DFT results

MnInCd (Pmmm)
functional: PET-OMat-S (machine-learned potential)
elastic Debye temperature θ_D: 294.9 K

YPd5Ge2 (Immm)
functional: r²SCAN
remark: metallic, and in good metals electrons carry most of the heat
Pugh's ductility index (B/G): 3.15
longitudinal wave speed c_L: 4.69 km s⁻¹
v_t: 2.21 km s⁻¹
average speed of sound: 2.49 km s⁻¹
T_Debye: 288 K
minimum phonon thermal conductivity: 0.77 W/m·K

Mo2Ni6Cu (P42/mnm)
functional: r²SCAN
plasma frequency ω_p: 2.02 eV
root-mean-square Fermi velocity: 1.86 ×10⁵ m/s
bulk resistivity × electron mean free path: 25.2 ×10⁻¹⁶ Ω m²
ω_p,min: 1.80 eV
maximum plasma frequency: 2.39 eV
electrical resistivity times electron mean free path (ρ·λ) for transport along the best axis: 17.4 ×10⁻¹⁶ Ω m²

SrCa(CO3)2 (Pmc21), Li replacing Sr (Li_Sr)
functional: r²SCAN with HSE06 band edges
remark: further charges may be stable
(0/-1) charge transition level above the VBM: 1.90 eV
(0/-1) charge transition level below the CBM: 4.89 eV

LiMn3S4F2 (P-3m1), +2% uniaxial strain along [11-20], other dimensions held
functional: r²SCAN+rVV10
lowest ω_opt(Γ) (< 0 if imaginary): 28.55 cm⁻¹

BaGa2Po4 (I422)
functional: r²SCAN+rVV10
electronic density of states N(E_F) with SO coupling: 0.05 per eV per atom

YRh4B4 (P42/n)
functional: r²SCAN
shortest B–B distance: 1.83 Å
NN Rh–B separation: 2.08 Å
NN Y–B separation: 2.92 Å

YMgInTe3 (Cmcm), (011) facet, outermost layer Mg, subsurface Te, from the bulk band edges
functional: r²SCAN+rVV10
surface electron affinity χ: 3.34 eV

Sr3Zn3Bi (P63/m)
functional: r²SCAN
ε″ (interband, 0.5 eV): 8.6
ε″ (interband, 0.75 eV): 13
ε″ (interband, 1 eV): 22
ε″ (interband, 1.25 eV): 21
ε″ (interband, 1.5 eV): 18
ε″ (interband, 2 eV): 16

Ba2Pd2SbAs (P-6m2)
functional: r²SCAN+rVV10
remark: metallic, and in good metals electrons carry most of the heat
Pugh's ductility index (B/G): 2.52
longitudinal wave speed c_L: 3.73 km s⁻¹
v_t: 1.90 km s⁻¹
average speed of sound: 2.13 km s⁻¹
T_Debye: 209 K
minimum phonon thermal conductivity: 0.46 W/m·K

CsNa2CdF5 (Immm)
functional: PET-MAD-S 1.6 (machine-learned potential)
formation energy per atom: -2.76 eV atom⁻¹

SrMg2CoGa (P4/mmm)
functional: r²SCAN
unscreened Drude plasma energy: 1.94 eV
smallest principal Drude plasma energy ħω_p: 1.83 eV
lowest plasmon energy: 11.63 eV
solar absorptance of an opaque sample: 51 %
daylight transmittance of a 10 nm film: 29 %
spectral extent of optical hyperbolicity: 0.00 eV

YAgO2 (P63/mmc), at 600 K
functional: r²SCAN
phonon thermal conductivity: 7.8 W/m·K
κ_L (isotopically pure): 7.8 W/m·K
lattice thermal conductivity including grain-boundary scattering (100 nm grains): 5.4 W/m·K
lattice thermal diffusivity: 3.2 mm²/s
C_V per unit volume: 2.39 MJ/(m³ K)
heat-capacity-weighted anharmonic phonon linewidth as a percentage of frequency: 3.9

MgZnS2 (P-4m2)
functional: an optimally tuned hybrid with spin-orbit coupling
computed bandgap energy: 4.75 eV

Nb3CoAl3Si2 (P-62m)
functional: r²SCAN
Nb-4d N(E_F) per eV per Nb atom: 0.67
Co-3d N(E_F) per eV per Co atom: 0.81
Al-3p N(E_F) per eV per Al atom: 0.090
Si-3p N(E_F) per eV per Si atom: 0.057

Ca2YAu (P4mm)
functional: r²SCAN
total spin moment (SOC included): 0.42 μB per formula unit

aluminum nitride (10-10) covered by YAu
functional: r²SCAN with HSE06 band edges
remark: this method failed its lab check
E_c − E_F at the interface: 2.65 eV
E_F − E_v at the interface: 2.96 eV

TiTa2Mo (P4/mmm)
functional: r²SCAN
spectral extent of optical hyperbolicity: 0.00 eV
mean ε2 over 800–2500 nm (interband only, no Drude term): 45

NaCd2ScF8 (Cmmm)
functional: r²SCAN
E above hull: 37 meV atom⁻¹
cohesive energy per atom: 4.33 eV atom⁻¹
mass per unit volume: 4.24 g cm⁻³

YScAuZn (F-43m)
functional: r²SCAN
density of states at the Fermi level: 0.63 per eV per atom

Pd5Pt (C2/m)
functional: r²SCAN
T_C: 379 K
mean-field ordering temperature: 468 K
θ_CW: 468 K
magnon bandwidth W: 873 meV

Rb2GeSeTe (P21/m)
functional: SevenNet-0 (machine-learned potential)
remark: doubtful: it relaxed to a cell whose proportions differ from the given one's by over 8%
lowest ω_opt(Γ) (< 0 if imaginary): 23.22 cm⁻¹

Sc6Zn5Ga (Cmmm)
functional: r²SCAN
R at λ = 450 nm: 47 %
R at λ = 550 nm: 50 %
R at λ = 633 nm: 53 %
R at λ = 650 nm: 53 %

HfNi9Ga2 (P4/mmm)
functional: r²SCAN
local magnetic moment on Hf: -0.04 Bohr magnetons